Computed values

* AgNpCl₆ (space group #148): HSE06 computed band-gap energy 1.66 eV